Crystal & Space group & Method & Result \\
\hline
ErMnRu$_{2}$B$_{4}$ & P$\bar{6}$m2 & r2SCAN & volume of the unit cell (Z = 1) 91.20 Å³ \\
ZnGeAs2 & F-43m & r2SCAN+rVV10 & volume of the unit cell (Z = 16) 1440 Å³ \\
PbGe$_{3}$ & P3m1 & PBEsol & volume of the unit cell (Z = 3) 323.5 Å³ \\
Cu$_{3}$Te$_{2}$ & P4mm & r2SCAN & volume of the unit cell 98.08 Å³; number of atoms in the cell 5 \\